Calculated properties

| formula | space group | theory | result |
|---|---|---|---|
| Hg3(BO3)2 | R-3c | r2SCAN+rVV10 | asymmetry parameter of the electric field gradient at B 0.00; EFG V_zz (O) 8.62 ×10²¹ V/m²; asymmetry parameter of the electric field gradient at O 0.51 |
| Ca4As2Se | Fd-3m | r2SCAN+rVV10 | energy above the convex hull 128 meV per atom; cohesion energy 4.05 eV per atom; mass per unit volume 2.85 g/cm3 |